Task: estimate the r2SCAN+U result for the calcium iron fluoride CaFeF4 in #140.
Answer: computed minimum direct band gap 3.33 eV